DFT results

r²SCAN gives AgC3N4H2 (Pna21) a unit cell volume of 932.8 Å³ and a number of atoms in the cell of 80.

r²SCAN gives BaRuI6 (P-1) a unit cell volume (64 atoms) of 2863 Å³.

r²SCAN gives C54 TiSi2 (Fddd) a volume of the unit cell of 335.0 Å³ and a number of atoms in the cell of 24.

GGA-PBEsol gives TiRuNiPt (P4mm) a unit cell volume (4 atoms) of 54.10 Å³.

SOGGA predicts that A15 Mo3Sn (Pm-3n) has a volume of the conventional unit cell of 128.9 Å³ and a number of atoms in the cell of 8.

GGA-PBEsol gives iridium diphosphide (IrP2) (P21/c) a volume of the unit cell of 180.5 Å³ and a number of atoms in the cell of 12.

HSEsol gives LaMgGa (P-62m) a unit cell volume of 225.1 Å³ and a number of atoms in the cell of 9.

CHGNet 0.3.0 (machine-learned potential) predicts that CuMoF6 (R-3) has a unit cell volume (hexagonal axes, 24 atoms) of 330.8 Å³.

DFT-LDA predicts that γ′-Pt3Al has a unit cell volume (Z = 1) of 56.93 Å³ and a volume per atom of 14.23 Å³.

r²SCAN gives germanium monoselenide (GeSe) (R3m) a unit cell volume (hexagonal axes, 6 atoms) of 143.0 Å³.

GGA-PBEsol predicts that MoP (I41md) has a cell volume V (8 atoms) of 113.5 Å³.

r²SCAN gives KYS2 (R-3m) a unit-cell volume (hexagonal axes) of 310.5 Å³ and a number of formula units Z of 3.